BeNa2GeO4 (I-4) by GGA-PBEsol (remark: without LO-TO splitting) => ω$_{max}$(Γ) 774 cm⁻¹
amorphous Sb22Ge19Te59 by r²SCAN+rVV10 (remark: a learned potential made the glass) => gravimetric density 5.669 g cm⁻³, Young's modulus of elasticity 22.138 GPa, average number of nearest neighbors per atom 2.748, average bond length d$_{avg}$ 2.800 Å, formation energy 0.027 eV atom⁻¹
Ga3AlO6 (P-1), Si on Ga's site, site 2i at 0.11 0.18 0.7 by DD-RSH-CAM => (+1/0) CTL above the VBM 6.25 eV, (+1/0) CTL below the CBM 0.04 eV
V$_3$TeI$_4$Cl$_3$ (Cm) by r²SCAN+U+rVV10 => calculated minimum direct energy gap 0.45 eV, calculated band gap in the presence of spin-orbit coupling 0.16 eV
cesium lutetium gallium oxide (Cs$_2$LuGaO$_4$) (P1) by r²SCANh, of the electrons alone, at long wavelengths => refractive index n 1.728, optical birefringence 0.008
potassium sodium zinc hydride (KNa$_2$ZnH$_5$) (Immm), -1% equibiaxial strain in (001) by WC => strain-induced change in total energy 0.587 meV atom⁻¹, average in-plane stress (tensile positive) -0.737 GPa
Y2Au4CdIn (P4/mmm) by r2SCAN meta-GGA => DOS at the Fermi level 0.46 per eV per atom
W-Rh-Ir compound W$_5$RhIr$_6$ (Immm) by r2SCAN meta-GGA => volume-specific absorption cross-section σ$_{abs}$/V of a small sphere in H₂O (400–700 nm) 8.5 μm²/μm³, volume-specific absorption cross-section σ$_{abs}$/V of a small sphere in H₂O (700–1350 nm) 3.1 μm²/μm³
RuCuAl2 (Fm-3m) by GGA-PBEsol => ΔH$_f$ -0.43 eV atom⁻¹
Gd(NO3)(OH)2 (P21) by r²SCAN+rVV10 => pressure derivative of the band gap -25.9 meV/GPa, calculated slope of E$_g$ versus the natural logarithm of volume 1.45 eV, calculated change in the smallest direct energy gap per unit volumetric strain 1.06 eV, d ln M/d ln V 0.01, bulk modulus −V(∂P/∂V) 55.8 GPa
Rb2GdScO4 (Pc) by r2SCAN meta-GGA => modulus of elasticity in shear 15 GPa, Young's modulus of elasticity 40 GPa
Cd3Sn2S3Te2 (R3m) by BEEF-vdW (remark: doubtful: it includes the strain energy of another functional's geometry) => ΔH$_f$ -0.37 eV atom⁻¹
C$_8$H$_{16}$Cl$_5$NbO$_2$ (P-1) by r²SCAN+rVV10 => atomic volume 11.7 Å3/atom
ZnS (F-43m), Co migration by the interstitial mechanism, zinc-blende, charge +2, unpaired electrons: 3 by HSE06 hybrid DFT => energy barrier for three-dimensional migration 0.73 eV
KGaH3BP2O10 (C2/c) by HSE06 hybrid DFT => calculated energy gap 7.13 eV
Li$_3$AsSe$_4$ (P-43m) by PBEsol+D3(BJ) (remark: doubtful: the gap is so narrow that the bands may be crossed or inverted) => calculated minimum vertical band gap 0.203 eV
magnesium cadmium bromide (Mg$_2$CdBr$_6$) (P-31m) by r²SCAN+rVV10 => hole effective mass m$_h$* in the (001) plane 2.2 m_0, c-axis hole effective mass 1.5 m_0
Y3NiHg2In3 (P-62m) by r2SCAN meta-GGA => width of the hyperbolic frequency range 0.07 eV, mean imaginary part of the interband dielectric function from 800 to 2500 nm 34
Sc-Pt-Cu-Ga compound Sc$_4$PtCu$_2$Ga (R-3m) by r²SCAN+rVV10 => calculated energy gap 0.00 eV
gold fluoride (AuF) (P2$_1$/m), at a temperature of 600 K by r²SCAN+rVV10 => median group velocity of heat-carrying phonons along the direction of lowest thermal conductivity 0.75 km s⁻¹, median τ of heat-carrying phonons along the direction of lowest κ 4.3 ps
Ca-Rh-Au compound Ca$_4$RhAu (C2/c) by r²SCAN, from the optical spectrum => conduction-electron plasma energy 2.74 eV
rhombohedral AgBiSe$_2$, Bi antisite on the Ag site, at the allowed chemical potentials that minimize its formation energy by r²SCAN with HSE06 band edges (remark: further charges may be stable) => energy of defect formation with the Fermi level at the gap centre 0.29 eV
Ag$_2$CdGeS$_4$ (I-4) by HSE06 hybrid DFT => lowest zone-centre optic mode frequency (negative when imaginary) 33.51 cm⁻¹
yttrium silver germanide (Y$_2$AgGe) (Amm2) by HSE03 => atomic volume 24.3 Å3/atom
Ni-Pd-Cu compound NiPd$_2$Cu$_3$ (P4/mmm) by r2SCAN meta-GGA => atomic volume 12.5 Å3/atom
potassium calcium aluminum fluoride (KCaAl$_2$F$_9$) (C222$_1$) by r2SCAN meta-GGA => energy above the convex hull 0.0 meV atom⁻¹, cohesive energy 5.25 eV atom⁻¹, volumetric mass density 3.07 g cm⁻³
Ba$_2$Ir$_2$Ge$_2$B (C2/m) by r2SCAN meta-GGA => mean Bader effective charge Q$_B$ of Ba 1.29 e, mean Bader effective charge Q$_B$ of Ir -1.17 e, mean Bader effective charge Q$_B$ of Ge -0.22 e, mean Bader effective charge Q$_B$ of B 0.21 e
Ca2SnO4 (Imma), O vacancy, site 8h at 0 0.04 0.25 by r²SCAN with HSE06 band edges (remark: further charges may be stable) => no. of unpaired e⁻ (charge +2) 0.00, no. of unpaired e⁻ (charge +1) 1, no. of unpaired e⁻ (charge 0) 0.00
Ba-Pt-In compound Ba$_2$Pt$_2$In (C2/c) by r2SCAN meta-GGA => elastic stiffness C46 3.4 GPa
monoclinic Cu$_2$SnS$_3$ by r²SCAN + spin-orbit coupling (remark: The undoped crystal's own electrons and holes change the coefficient by 10 μV/K or more up to 10¹⁹ per cm³ at 300 K, up to 10²⁰ at 600 K and up to 10²⁰ at 900 K, and the second set's often at heavier doping and lower temperature too. Those values, of which some even have their sign reversed, hang on the gap, and on giving electrons and holes the same relaxation time. r2SCAN usually makes a gap too narrow. HSE06 gives these bands a gap of 0.57 eV) => thermoelectric power of the undoped crystal along its least conducting principal axis at 300 K -87 uV/K, thermoelectric power of the undoped crystal along its least conducting principal axis at 600 K -71 uV/K, thermoelectric power of the undoped crystal along its least conducting principal axis at 900 K -61 uV/K
Ti-Nb-Zn compound TiNb$_4$Zn (P4/mmm) by r2SCAN meta-GGA => V$_{zz}$ at the Ti nucleus 0.40 ×10²¹ V/m², asymmetry parameter of the electric field gradient at Ti 0.00, size of the Ti NMR quadrupolar coupling C$_Q$ 2.40 MHz, highest NQR transition frequency for Ti 0.513 MHz, V$_{zz}$ at the Zn nucleus -1.65 ×10²¹ V/m², asymmetry parameter of the electric field gradient at Zn 0.00
MgPb3Se2Te2 (Cmm2), on the lattice of MgHg3Se2Te2 by TPSS => DOS near E$_F$ (about ±0.2 eV) 0.225 states/eV per atom